Computed values

vdW-DF-cx run on cubic SrF2 (space group Fm-3m), +0.75% biaxial strain in the (110) plane finished: mean electron mass = 0.50 m_e
PBE run on ordered AlP0.5Sb0.5 (space group P-4m2, No. 115) finished: mean electron mass = 0.19 m_e
rSCAN run on MgGeN2 (magnesium germanium nitride) (space group R3m, No. 160) finished: mean electron mass = 0.15 m_e
TASK run on Cs3Sb (cesium antimonide) (space group P6_3/mmc, No. 194) finished: mean electron mass = 0.37 m_e
PBE run on rhombohedral aluminum carbide (space group R-3m, No. 166) finished: mean electron mass = 0.35 m_e
GLLB-SC run on Ca2MgC3N6 (space group C2/m, No. 12) finished: mean electron mass = 0.63 m_e
PBEsol run on calcite-type ScBO3 (space group R-3c), on the lattice of InBO3 finished: mean electron mass = 1.52 m_e
r2SCAN run on Sn2GeSi (space group P-4m2) (remark: doubtful: the gap is so narrow that the bands may be inverted) finished: mean electron mass = 0.11 m_e
PBE run on K3AuO (space group Pm-3m) finished: mean electron mass = 0.36 m_e
r²SCAN+D4 run on Bi2CdS4 (space group C2/m, No. 12) finished: mean electron mass = 0.32 m_e
r²SCAN+rVV10 run on MgMn2As2 (space group P-3m1) finished: mean electron mass = 1.25 m_e
PBEsol run on ZrSiC2 (space group R3m, No. 160) finished: mean electron mass = 0.49 m_e
TASK run on rhombohedral ScCuO2 finished: mean electron mass = 0.69 m_e
PBEsol+D3 run on AlN (aluminum nitride), ε_biax = -2% in the (0001) plane finished: mean electron mass = 0.31 m_e
GLLB-SC run on wurtzite cadmium selenide, 2 GPa finished: mean electron mass = 0.10 m_e; vs experiment: CdSe (P63mc) at ambient pressure: electron mass = 0.13 m_e (at Γ)
LAK run on ordered Ge2.5Si0.5N4 (space group I-4, No. 82), biaxially strained by +2% in the (001) plane, cell otherwise fixed finished: mean electron mass = 0.26 m_e